Computed values

DFT (PBEsol) predicts that tetragonal Hf8NiAu3 (P4/mmm) has a conventional cell volume of 229.3 Å³ and a number of formula units Z of 1.

PET-OMat-S (machine-learned potential) predicts that hexagonal MnB2 (P6/mmm) has a unit-cell volume of 22.64 Å³, a number of atoms in the cell of 3 and a volume per atom of 7.545 Å³.